Compound  Space group  Functional  Result
SrCa3Pd8  R3m  r²SCAN  strontium 4d density of states at the Fermi energy per eV per strontium atom 0.24; calcium 3d density of states at the Fermi energy per eV per calcium atom 0.15; palladium 4d density of states at the Fermi energy per eV per palladium atom 0.45
CoNi14Pt  Amm2  r²SCAN  cobalt 3d density of states at the Fermi energy per eV per cobalt atom 1.16; nickel 3d density of states at the Fermi energy per eV per nickel atom 1.06; platinum 5d density of states at the Fermi energy per eV per platinum atom 0.38
YPt9In2  P4/mmm  r²SCAN  yttrium 4d density of states at the Fermi energy per eV per yttrium atom 0.20; platinum 5d density of states at the Fermi energy per eV per platinum atom 0.84; indium 5s density of states at the Fermi energy per eV per indium atom 0.079; indium 5p density of states at the Fermi energy per eV per indium atom 0.093
PtSc6Se3S2  C2/m  r²SCAN  platinum 5d density of states at the Fermi energy per eV per platinum atom 0.11; scandium 3d density of states at the Fermi energy per eV per scandium atom 0.82; selenium 4p density of states at the Fermi energy per eV per selenium atom 0.077; sulfur 3p density of states at the Fermi energy per eV per sulfur atom 0.039
MgHfRh2  P4/mmm  r²SCAN  hafnium 5d density of states at the Fermi energy per eV per hafnium atom 0.23; rhodium 4d density of states at the Fermi energy per eV per rhodium atom 0.25
Ca2MgZn  P4/mmm  r²SCAN  calcium 3d density of states at the Fermi energy per eV per calcium atom 0.69; zinc 3d density of states at the Fermi energy per eV per zinc atom 0.006
Ca2Ni3AlGe4  P-4m2  r²SCAN  calcium 3d density of states at the Fermi energy per eV per calcium atom 0.26; nickel 3d density of states at the Fermi energy per eV per nickel atom 0.50; aluminum 3p density of states at the Fermi energy per eV per aluminum atom 0.13; germanium 4s density of states at the Fermi energy per eV per germanium atom 0.035; germanium 4p density of states at the Fermi energy per eV per germanium atom 0.36
VSiTe3  P-1  r²SCAN+rVV10  vanadium 3d density of states at the Fermi energy per eV per vanadium atom 0.94; silicon 3p density of states at the Fermi energy per eV per silicon atom 0.040; tellurium 5s density of states at the Fermi energy per eV per tellurium atom 0.005; tellurium 5p density of states at the Fermi energy per eV per tellurium atom 0.17
La4AgGa3  P4/mmm  r²SCAN  lanthanum 5d density of states at the Fermi energy per eV per lanthanum atom 0.74; lanthanum 4f density of states at the Fermi energy per eV per lanthanum atom 0.095; silver 4d density of states at the Fermi energy per eV per silver atom 0.085; gallium 4s density of states at the Fermi energy per eV per gallium atom 0.029; gallium 4p density of states at the Fermi energy per eV per gallium atom 0.54
Pd3Pt2Cu4  C2/m  r²SCAN  palladium 4d density of states at the Fermi energy per eV per palladium atom 0.66; platinum 5d density of states at the Fermi energy per eV per platinum atom 0.74; copper 3d density of states at the Fermi energy per eV per copper atom 0.28
HfVNi2Cu2Al2  P-4m2  r²SCAN  hafnium 5d density of states at the Fermi energy per eV per hafnium atom 0.36; vanadium 3d density of states at the Fermi energy per eV per vanadium atom 0.73; nickel 3d density of states at the Fermi energy per eV per nickel atom 0.35; copper 3d density of states at the Fermi energy per eV per copper atom 0.038; aluminum 3p density of states at the Fermi energy per eV per aluminum atom 0.14
Hf2TiNi2Pd2As4  Pm  r²SCAN  hafnium 5d density of states at the Fermi energy per eV per hafnium atom 0.12; titanium 3d density of states at the Fermi energy per eV per titanium atom 0.30; nickel 3d density of states at the Fermi energy per eV per nickel atom 0.13; palladium 4d density of states at the Fermi energy per eV per palladium atom 0.048; arsenic 4s density of states at the Fermi energy per eV per arsenic atom 0.003; arsenic 4p density of states at the Fermi energy per eV per arsenic atom 0.057
Ti6Bi2As  P-62m  r²SCAN  titanium 3d density of states at the Fermi energy per eV per titanium atom 1.17; bismuth 6s density of states at the Fermi energy per eV per bismuth atom 0.011; bismuth 6p density of states at the Fermi energy per eV per bismuth atom 0.094; arsenic 4s density of states at the Fermi energy per eV per arsenic atom 0.003; arsenic 4p density of states at the Fermi energy per eV per arsenic atom 0.062
L12 FeNi3  Pm-3m  r²SCAN  iron 3d density of states at the Fermi energy per eV per iron atom 0.31; nickel 3d density of states at the Fermi energy per eV per nickel atom 0.60
Ca12Rh5  I4/m  r²SCAN  calcium 3d density of states at the Fermi energy per eV per calcium atom 0.25; rhodium 4d density of states at the Fermi energy per eV per rhodium atom 0.14
Sr3Pt3Al2  Pnma  r²SCAN  strontium 4d density of states at the Fermi energy per eV per strontium atom 0.26; platinum 5d density of states at the Fermi energy per eV per platinum atom 0.11; aluminum 3p density of states at the Fermi energy per eV per aluminum atom 0.38